DFT results

* YSb$_{24}$As$_7$S$_{48}$ [Cm]: r²SCAN+D4 total magnetic moment per formula unit 0.00 μB
* Rh2Ge3Te3 [Pca21]: r²SCAN+rVV10 total magnetic moment per formula unit 0.00 μB
* Ca$_4$Ni$_{11}$FeO$_{16}$ [P$\bar{1}$]: r²SCAN+U total magnetic moment per formula unit 6.00 μB
* Eu$_2$SSe [R$\bar{3}$m]: r²SCAN+rVV10 total magnetic moment per formula unit 13.99 μB
* MgCuW$_2$O$_8$ [P2]: revTPSS (remark: another spin order may be lower) total magnetic moment per formula unit 1.00 μB
* Y$_2$In [P6$_3$/mmc]: DFT-PBEsol (remark: the magnetic order is undecided) total magnetic moment per formula unit 0.3 μB
* BaNi2HfO6 [Cm]: r²SCAN+U total magnetic moment per formula unit 0.25 μB
* NiMn [R$\bar{3}$m]: vdW-DF2 (remark: doubtful: it relaxed to a cell whose proportions differ from the given one's by over 8%; another spin order may be lower) total magnetic moment per formula unit 4.17 μB